Calculations on BaSe2Sr3Te2 (space group R-3m) with a learned potential, harmonic, on a structure that the potential relaxed and DFT didn't yield a frequency of the softest zone-centre optic mode with a machine-learning interatomic potential (negative when imaginary) of 51 cm⁻¹, a MLIP highest zone-center phonon frequency without the non-analytical correction of 157 cm⁻¹, a lowest vibrational wavenumber among modes that double the unit cell (machine-learned force field, negative when imaginary) of 38 cm⁻¹, a most negative phonon frequency (MLIP, 0 if no imaginary modes) of 0 cm⁻¹, an upper limit of the phonon spectrum predicted by an ML potential of 185 cm⁻¹ and an average vibrational frequency calculated with a machine-learned force field of 103 cm⁻¹. With PBEsol, we obtain for a (001) film of hafnium silicide HfSi (about 8 Å thick, with Pt for the outermost Hf) an average distance from each atom to its closest neighbor of 2.496 Å, an out-of-plane distance between the outermost atoms of 6.772 Å and a distance from a substituent to the closest unsubstituted atom of the slab of 2.351 Å. With r2SCAN, we obtain for KPS4Sn (space group P2_1/c) an electron effective mass along b of 0.60 m_e, a me* at 12° from a of 1.2 m_e and a me* (12° from c*) of 1.2 m_e. Calculations on Fm-3m Rb2O(110) on Pm-3m BaSnO3(110), fit 3 with r²SCAN+rVV10 yield an interface separation energy of 0.802 J m⁻², a shortest interatomic distance across the interface of 2.43 Å and an interface dipole of -2.27 eV. Calculations on Hf2Pd2Au (space group Cmcm) with r2SCAN yield a density of states at the Fermi level of 0.50 per eV per atom. Calculations on AsP2Se3Y6 (space group C2/m) with r2SCAN yield a σ_abs/V for a small spherical nanoparticle in water at λ = 400–700 nm of 9.0 μm²/μm³ and a σ_abs/V for a small spherical nanoparticle in water at λ = 700–1350 nm of 25 μm²/μm³. Calculations on Mg2RhAu4 (space group I4/mmm) with PET-OMat-S (machine-learned potential) yield a lowest ω_opt(Γ) (< 0 if imaginary) of 43.74 cm⁻¹. Calculations on the Ti-Pt-Cu-Al compound TiPtCuAl (space group F-43m) with r2SCAN yield a formation energy from the elements of -0.78 eV atom⁻¹. With PBEsol, we obtain for the lanthanum iron zinc oxide La2FeZnO6 (space group R-3) (at 15 GPa) a (V − V0)/V0 of -6.908 %. With r2SCAN, we obtain for Ca2TaWN5 (space group Cmc21) (at 300 K) an upper cut-off frequency enclosing 50% of the integrated spectral thermal conductivity κ(ω) of 72 cm⁻¹ and an upper cut-off frequency enclosing 90% of the integrated spectral thermal conductivity κ(ω) of 205 cm⁻¹. With HSE06, we obtain for Cs3K(O2)3 (space group R-3c) a calculated band gap in one spin channel of 5.13 eV. Calculations on olivine-type GdGeNaO4 (at 300 K) with r2SCAN yield a frequency at 50% cumulative lattice thermal conductivity for 100 nm grains of 65 cm⁻¹ and a frequency at 90% cumulative lattice thermal conductivity for 100 nm grains of 169 cm⁻¹. Calculations on AsBaCo2Sb (space group I4mm) with HSE06 yield a calculated band gap of 0.00 eV. Calculations on CaLa2Bi2 (space group P4/mbm) with r²SCAN+rVV10 yield a solar absorptivity of the opaque material of 59 %, a light transmittance τv of a 10 nm layer of 35 %, a spectral extent of optical hyperbolicity of 0.00 eV and an average imaginary part of the interband relative permittivity (800–2500 nm) of 15. Calculations on the magnesium zinc manganese sulfide MgZn2MnS4 (space group I-42m) with r²SCAN and HSE06 yield a C11 of 87.9 GPa, a C12 of 58.8 GPa, a C13 of 58.9 GPa, a C33 of 93.4 GPa, a C44 of 34.8 GPa and a C66 of 38.3 GPa. Calculations on Ge2KO6Y (space group C2/c) with r2SCAN yield an EFG tensor eigenvalue Vzz for Ge of -9.19 ×10²¹ V/m², a Ge quadrupolar asymmetry parameter ηQ of 0.15, a Ge quadrupolar coupling constant CQ (absolute value) of 43.5 MHz and a highest NQR transition frequency for Ge of 7.24 MHz. With r2SCAN, we obtain for the Ti-Mn-Rh-Ir compound TiMnRhIr (space group F-43m) a V/N of 14.4 Å³/atom. With r2SCAN, we obtain for Ta6MoIr (space group I4/mmm) a color coordinate L* of 79, a CIE a* of 1, a CIE b* of 2 and a colour coordinate C* (CIELAB) of 2. With r²SCAN+rVV10, we obtain for the silver tin telluride AgSn4Te5 (space group I4/mmm) a B0 of 49 GPa. With r²SCAN+rVV10, we obtain for R-3c Al2O3(01-12) on P-1 Ca2V2O7(100) an interface separation energy of 1.43 J m⁻², a shortest interatomic distance across the interface of 1.87 Å and an interface dipole of 0.99 eV. With r2SCAN, we obtain for the lanthanum rhenium oxide La3ReO8 (space group Cmcm) an O 2p electron count per atom (filled states) of 4.7 and a centroid of the occupied O 2p PDOS (E_VBM = 0) of -1.92 eV. Calculations on As2Te2O9 (space group Cc) with r2SCAN yield a C46 of 6.1 GPa. Calculations on the lithium silver gallium sulfide LiAgGa2S4 (space group I-42m) with r2SCAN (remark: doubtful) yield a harmonic mean of the directional hole effective masses of 0.969 m_e. With r²SCAN+U shifted to the HSE06 gap, we obtain for the manganese titanium tin oxide MnTiSnO6 (space group P4_2nm) a n∞ of 2.36, an ion-clamped dielectric constant of 5.58, a refractive index at a wavelength of 589 nm of 2.49, a Δn(λ → ∞) of 0.129, a birefringence at a wavelength of 589 nm of 0.128 and a direct-transition absorption onset at α = 1 × 10⁴ cm⁻¹ of 3.22 eV.